r²SCAN+rVV10 run on TlCaErBr6 (P-31c) (remark: 4f levels left out) finished: E above hull = 19 meV per atom, mass density = 4.66 g/cm3, formation energy with SOC = -1.897 eV atom⁻¹
r²SCAN+rVV10 run on ThH2Cl2 (R-3m) finished: E above hull = 19 meV per atom, E_coh = 4.28 eV atom⁻¹, mass density = 5.30 g/cm3, formation energy with SOC = -1.548 eV atom⁻¹